Computed values

crystal; space group; method; result
Cd2 Hg1 S2 Se1; Imm2; GGA-PBEsol; "lowest q = 0 optical phonon frequency ν_opt (minus sign if imaginary) 26.51 cm^-1; mean linear expansion coefficient α at room temperature 1.974 10⁻⁶/K; heat-capacity-weighted average of the mode Grüneisen parameters at room temperature 0.229; C_p(300 K) 141.42 J/(mol K); entropy at 298.15 K 248.04 J/(mol K)"
Bi1 Ca2 Mg1 N1; P4/mmm; GGA-PBEsol; "lowest q = 0 optical phonon frequency ν_opt (minus sign if imaginary) 86.75 cm^-1; mean linear expansion coefficient α at room temperature 13.73 10⁻⁶/K; linear thermal expansion coefficient perpendicular to the c axis at room temperature 14.11 10⁻⁶/K; CTE ∥ c at room temperature 12.97 10⁻⁶/K; heat-capacity-weighted average of the mode Grüneisen parameters at room temperature 1.460; C_p(300 K) 114.80 J/(mol K)"